1. LaCo2Ga (R-3m): DFT-r2SCAN absorption of a small sphere in water (400 to 700 nm) 19 μm²/μm³, absorption of a small sphere in water (700 to 1350 nm) 5.5 μm²/μm³